First-principles data

| compound | symmetry | case | method | remark | result |
|---|---|---|---|---|---|
| SrZr4(AsO4)6 | R-3, #148 | Sr monovacancy, in the growth limit that most favours this defect | r2SCAN with HSE06 band edges | - | formation energy with Fermi level at valence band top (charge +2) 2.30 eV; formation energy with Fermi level at valence band top (charge +1) 2.53 eV; formation energy with Fermi level at valence band top (charge -1) 4.87 eV; formation energy with Fermi level at valence band top (charge -2) 6.59 eV |
| VCo3Zn2 | P4/mmm | - | GGA-PBEsol | - | lowest optical phonon at the zone centre (negative if imaginary) 135.0 cm⁻¹ |
| Zr2Ta | Cm, #8 | - | r2SCAN meta-GGA | - | unscreened plasma energy of free electrons 3.52 eV; least unscreened plasma energy over polarisations 2.81 eV; lowest plasmon 17.81 eV; plasmonic quality −ε1/ε2 at 633 nm 0.38; sunlight absorbed by an opaque piece 35 %; daylight through a 10 nm film 28 % |
| Sc4Ge2N | I4/mmm, #139 | C dopant on a N site, 1 out of 5 | r2SCAN+SOC | - | density of states within about 0.4 eV of the Fermi level 0.607 states/eV per atom |
| CaPtGeH | P4/nmm, #129 | - | BEEF-vdW | - | density of states within about 0.2 eV of the Fermi level 0.389 states/eV per atom |
| Hf3TaN | Pmn21, #31 | - | r2SCAN meta-GGA | - | states at the Fermi level per eV per atom of its element (Hf 5d) 0.58; states at the Fermi level per eV per atom of its element (Ta 5d) 0.85; states at the Fermi level per eV per atom of its element (N 2p) 0.049 |
| Cs3Fe2Cl9 | P63/mmc, #194 | - | r2SCAN+U+rVV10 | - | electron mass (in the ab plane) 30 m_e; electron mass (along c) 25 m_e |
| NbRuPd | Cmcm, #63 | - | r2SCAN meta-GGA | - | elastic constant (C11) 294 GPa; elastic constant (C12) 206 GPa; elastic constant (C13) 204 GPa; elastic constant (C22) 331 GPa; elastic constant (C23) 149 GPa; elastic constant (C33) 331 GPa |
| Ca6Pt3Ag | P21/m, #11 | - | r2SCAN meta-GGA | - | electrons per atom (filled shells, Pt 5d) 9.5; band centre from the Fermi level (filled shells, Pt 5d) -2.91 eV; electrons per atom (filled shells, Ag 4d) 9.9; band centre from the Fermi level (filled shells, Ag 4d) -5.27 eV |
| PbMgPF | P4/nmm, #129 | - | HSE06 hybrid DFT | - | calculated smallest direct gap 1.195 eV |
| TmMgGa | P-62m, #189 | conduction electrons | r2SCAN with spin–orbit coupling | The undoped crystal's own electrons and holes change the coefficient by 10 μV/K or more up to 10²¹ per cm³ at 300 K, up to 10²¹ at 600 K and up to 10²¹ at 900 K, and the second set's often at heavier doping and lower temperature too. Those values hang on the overlap, and on giving electrons and holes the same relaxation time. r2SCAN can close a real gap. In the DFT code and without spin-orbit coupling, HSE06 gives these bands no gap | Seebeck coefficient at 900 K (doping 1e+18 per cm³) -38 μV/K; Seebeck coefficient at 900 K (doping 1e+19 per cm³) -39 μV/K; Seebeck coefficient at 900 K (doping 1e+20 per cm³) -42 μV/K; Seebeck coefficient at 900 K (doping 1e+21 per cm³) -55 μV/K |
| AgInTe2 | P-4m2, #115 | - | r2SCAN with spin–orbit coupling | The undoped crystal's own electrons and holes change the coefficient by 10 μV/K or more up to 10¹⁸ per cm³ at 300 K, up to 10¹⁹ at 600 K and up to 10²⁰ at 900 K, and the second set's often at heavier doping and lower temperature too. Those values, of which some even have their sign reversed, hang on the gap, and on giving electrons and holes the same relaxation time. r2SCAN usually makes a gap too narrow. HSE06 gives these bands a gap of 0.45 eV | undoped Seebeck coefficient (a, 300 K) -162 μV/K; undoped Seebeck coefficient (a, 600 K) -114 μV/K; undoped Seebeck coefficient (a, 900 K) -110 μV/K; undoped Seebeck coefficient (c, 300 K) -169 μV/K; undoped Seebeck coefficient (c, 600 K) -116 μV/K; undoped Seebeck coefficient (c, 900 K) -109 μV/K |
| Ba2Ni(BO3)2 | C2/m, #12 | - | r2SCAN+U | without LO-TO splitting | highest zone-center phonon frequency 1206 cm-1 |
| TlAg2AsS4 | I222, #23 | - | r2SCAN meta-GGA | - | mean Bader basin volume (Tl) 28.7 Å³; mean Bader basin volume (Ag) 21.6 Å³; mean Bader basin volume (As) 14.3 Å³; mean Bader basin volume (S) 26.2 Å³ |
| SrMg3Zn | P21/m | - | r2SCAN meta-GGA | - | states at the Fermi level per eV per atom of its element (Sr 4d) 0.78; states at the Fermi level per eV per atom of its element (Zn 3d) 0.005 |
| FeSi-type OsSi | P213 | - | r2SCAN meta-GGA | - | elongation of the equilibrium shape 1; flatness of the equilibrium shape 1; mean surface energy of the equilibrium shape 2.426 J/m²; formation energy of a 5 nm particle -0.120 eV per atom |
| amorphous Hf59Ti24Ta17 oxide | - | - | r2SCAN+rVV10 | a learned potential made the glass | electronic dielectric constant 4.66; static dielectric constant 21.4 |
| PdSbTe4 | P2/m | - | r2SCAN+rVV10 | - | elastic constant (C44) 26.7 GPa; elastic constant (C55) 27.2 GPa; elastic constant (C66) 13.9 GPa; elastic constant (C15) 4.7 GPa; elastic constant (C25) -16.2 GPa; elastic constant (C35) 14.9 GPa |
| amorphous As5Te80Se15 | - | - | r2SCAN+rVV10 | a learned potential made the glass; this method failed its lab check; its conductivities tend to be low | Allen-Feldman thermal conductivity (100 K) 0.136 W/(m K); Allen-Feldman thermal conductivity (150 K) 0.140 W/(m K); Allen-Feldman thermal conductivity (200 K) 0.142 W/(m K); Allen-Feldman thermal conductivity (250 K) 0.143 W/(m K); Allen-Feldman thermal conductivity (400 K) 0.144 W/(m K); Allen-Feldman thermal conductivity (500 K) 0.144 W/(m K) |
| Ba3P6O6N8 | P-3, #147 | Si dopant on a N site, 6g site at (0.02, 0.33, 0.4) | r2SCAN with HSE06 band edges | - | transition level above valence band (+2/+1) 1.23 eV; transition level below conduction band (+2/+1) 4.79 eV; transition level above valence band (+1/0) 2.14 eV; transition level below conduction band (+1/0) 3.88 eV; transition level above valence band (0/-1) 3.12 eV; transition level below conduction band (0/-1) 2.90 eV |
| Y5Au2Sb | I4/mcm, #140 | Li dopant on an Au site, 1 out of 8 | BEEF-vdW | - | density of states within about 0.4 eV of the Fermi level 0.997 states/eV per atom |
| amorphous Ga30Ge38Te32 | - | - | r2SCAN+rVV10 | a learned potential made the glass; this method failed its lab check; its conductivities tend to be low | Allen-Feldman thermal conductivity (100 K) 0.197 W/(m K); Allen-Feldman thermal conductivity (150 K) 0.213 W/(m K); Allen-Feldman thermal conductivity (200 K) 0.219 W/(m K); Allen-Feldman thermal conductivity (250 K) 0.223 W/(m K); Allen-Feldman thermal conductivity (400 K) 0.227 W/(m K); Allen-Feldman thermal conductivity (500 K) 0.228 W/(m K) |
| RbNa2YCl6 | R3 | - | r2SCAN+rVV10 | - | electron mass (in the ab plane) 14 m_e; electron mass (along c) 7.7 m_e |
| RhPtGe2 | Pmc21, #26 | - | r2SCAN meta-GGA | - | plasma frequency 3.83 eV; rms Fermi velocity 7.46 ×10⁵ m/s; resistivity times mean free path 26.6 ×10⁻¹⁶ Ω m²; lowest plasma frequency 2.76 eV; highest plasma frequency 5.29 eV; resistivity times mean free path along best axis 14.4 ×10⁻¹⁶ Ω m² |
| CaLaSi2 | Amm2, #38 | - | HSE06 hybrid DFT | - | formation energy -0.68 eV/atom |
| TaPtGe | P21/m | on the lattice of VPtGe | PET-OMat-S (machine-learned potential) | - | lowest optical phonon at the zone centre (negative if imaginary) 94.19 cm⁻¹ |
| PtSi(100) (Pnma)/NdPO4(001) (P21/c) | - | - | r2SCAN+rVV10 | this method failed a lab check: work of separation | work of separation 0.88 J/m² |
| C18H16BNO4 | Cc | - | r2SCAN+rVV10 | - | electron density of states mass 18 m_e; effective density of conduction states at 300 K 1.9e+21 per cm³; distance to the next conduction band 0.00 eV; hole density of states mass 19 m_e; effective density of valence states at 300 K 2.1e+21 per cm³; distance to the next valence band 0.00 eV |
| FeAsSe | P21/c | (100) surface, no spin | r2SCAN+rVV10 | - | surface energy 1.22 J/m2 |
| Ba3SrTa2O9 | P-3m1, #164 | - | MACE-MPA-0 (machine-learned potential) | - | lowest optical phonon at the zone centre (negative if imaginary) -86.50 cm⁻¹ |
| PrCu3Fe4O12 | Im-3 | - | r2SCAN+U | 4f levels left out | energy above hull 18 meV/atom; density 6.08 g/cm³; net moment without 4f moments 0.00 μB per formula unit |
| MgTe8 | C2, #5 | temperature: 600, bands: hse06, carriers: holes, doping: 19 | perturbation theory (r2SCAN) | - | electronic permittivity, as AMSET was given it 22.8 |